Computed values

crystal & symmetry & system & functional & coefficient of the T-linear term in the electronic heat capacity [mJ/(mol K²)] \\
\hline
C5NbSi2Ti2 & P3m1 & - & PBEsol+DMFT & 10.64 \\
Co4IrPtTi2 & P4/mmm & superlattice with a 1 + 1 repeat & PBEsol+DMFT & 31.808 \\